PBEsol+DMFT gives PtNi7 (Cmmm) (+0.8% biaxial strain in the (001) plane) an electronic specific-heat coefficient γ of 125.44 mJ/(mol K²). r2SCAN+rVV10 predicts that the lead fluoride PbF4 (I4/mmm) has a C_V at 50 K of 34.5 J/(mol K), a C_V at 100 K of 67.5 J/(mol K), a C_V at 200 K of 95.0 J/(mol K), a C_V at 298 K of 107.5 J/(mol K), a C_V at 600 K of 119.5 J/(mol K) and a C_V at 1000 K of 123.0 J/(mol K). PBEsol+DMFT predicts that MoAlB4 (P6/mmm) (-2.4% uniaxial strain along [1-100]) has an electronic specific-heat coefficient γ of 5.652 mJ/(mol K²). r2SCAN meta-GGA gives Al2TeO6 (P4_2/mnm) a vibrational contribution to the entropy at 50 K of 1.8 J/(mol K), a vibrational contribution to the entropy at 100 K of 14.4 J/(mol K), a vibrational contribution to the entropy at 200 K of 58.5 J/(mol K), a vibrational contribution to the entropy at 298 K of 108.9 J/(mol K), a vibrational contribution to the entropy at 600 K of 231.3 J/(mol K) and a vibrational contribution to the entropy at 1000 K of 337.5 J/(mol K). r2SCAN meta-GGA gives Pt12ZnIn3 intermetallic (P4/mmm) an energy above hull (E_hull) of 4 meV per atom, a cohesive energy of 5.21 eV/atom, a total density of states (TDOS) at E_F of 0.82 per eV per atom, a γ_band of 30.7 mJ/(mol K²), a crystal density of 18.04 g/cm^3 and a formation energy with SOC of -0.378 eV/atom. r2SCAN meta-GGA gives MgCoIr intermetallic (Imma) an energy above hull (E_hull) of 78 meV per atom, a cohesive energy of 4.71 eV/atom, a total density of states (TDOS) at E_F of 0.48 per eV per atom, a γ_band of 3.42 mJ/(mol K²), a crystal density of 10.29 g/cm^3 and a formation energy with SOC of -0.193 eV/atom. r2SCAN, harmonic predicts that the vanadium nitride V3N2 (R-3c) has a r2SCAN vibrational entropy at 298 K of 79.0 J/(mol K), a largest vibrational wavenumber at the Brillouin-zone centre (r2SCAN, LO shift omitted) of 648 cm-1, a largest imaginary phonon frequency (r2SCAN, given as negative, 0 if none) of 0 cm-1, a r2SCAN wavenumber of the lowest Γ-point optical phonon (negative when imaginary) of 222 cm-1, an average phonon frequency (r2SCAN) of 392 cm-1 and a r2SCAN ZPE of 73.0 meV per atom. r2SCAN meta-GGA predicts that AgBi2PuO8 (C2/m) has an energy above hull (E_hull) of 74 meV per atom, a cohesive energy of 4.19 eV/atom, a total density of states (TDOS) at E_F of 0.07 per eV per atom, a γ_band of 1.9 mJ/(mol K²), a crystal density of 8.09 g/cm^3 and a formation energy with SOC of -1.370 eV/atom.